First-principles data

Crystal	Space group	Functional	Result
anosovite-type Ta3N5	-	PBEsol	conventional cell volume (Z = 4) 406.7 Å³
PbTiCu4S4Se2	Cm, #8	PBEsol	unit-cell volume 483.0 Å³; number of atoms in the cell 24
GeSe2	I-42d, #122	PET-MAD-S 1.6 (machine-learned potential)	conventional cell volume 336.5 Å³; number of formula units Z 4; volume per atom 28.05 Å³
D8m Mo5Si3	-	PBE	cell volume 461.2 Å³; number of formula units Z 4
Zn3TeSe2	I212121, #24	PBEsol	volume of the unit cell (24 atoms) 519.7 Å³
Co3Si	Cmcm, #63	PBEsol	cell volume V 165.3 Å³; number of atoms in the cell 16
Ga2In2As3P	R3m, #160	HSE06	conventional cell volume (hexagonal axes) 608.8 Å³; number of formula units Z 3
Al2Li3	R-3m, #166	PBE	cell volume V (hexagonal axes, 15 atoms) 243.6 Å³
ZnLa2BaO5	I4/mcm, #140	HSE06	unit cell volume (Z = 4) 550.4 Å³; volume per atom 15.29 Å³
Mo2InTlO8	P-3m1, #164	LDA	unit cell volume 206.9 Å³; number of atoms in the cell 12; volume per atom 17.24 Å³
Al2NiTi	Cmcm, #63	PBEsol	unit-cell volume (Z = 4) 227.4 Å³
ZrPbSc2O6	R32, #155	PBEsol	unit cell volume (hexagonal axes, 30 atoms) 380.0 Å³
Na3BrI2	Immm, #71	HSE06	unit cell volume (12 atoms) 381.2 Å³; volume per atom 31.76 Å³
SrRhSb	P63/mmc	r2SCAN+rVV10	cell volume V 157.8 Å³; number of atoms in the cell 6
CuCoCrO4	P4122	r2SCAN+U	unit cell volume (Z = 4) 271.0 Å³
Zn5CdO6	P3m1, #156	r2SCAN	unit-cell volume 149.6 Å³; number of formula units Z 1